## Pd6AuZn2, thin film exposing the (010) face, about 11 Å thick ({001} on the underlying tetragonal axes), with Ni for the outermost Pd
DFT-HSE06 results
theoretical Eg: 0.00 eV